DFT results

- cubic K2NaCuF6 (potassium sodium copper fluoride) [Fm-3m]: PBEsol+DMFT long-time d-shell moment in the paramagnet (maximum over sites) 1.792 μ_B, max. d-shell μ_inst 1.840 μ_B